First-principles data

At the r2SCANh level, calcite-type GaBO₃ shows a total magnetic moment per atom of 0.00 μ_B/atom.
At the revTPSS level, Co2B [I4/mcm] shows a ΔE_f of -0.30 eV per atom.
At the r²SCAN level, a (001)-cut slab of MoNiB₂ (thickness: approx. 13 Å, indexing: ordered cell, substitution: Pt for outermost Ni) shows a density of electronic states g(E) within roughly 0.2 eV on either side of the Fermi level of 0.370 states/eV per atom.
According to r2SCAN+rVV10, the single-layer Sb₂Te₃/Ag(110) interface has a work of adhesion W_adh for rigid separation of 0.900 J m-2, a sheet-to-surface distance of 2.36 Å, a contact work function of 4.20 eV and a shift of the vacuum level caused by the 2D overlayer of 0.0130 eV.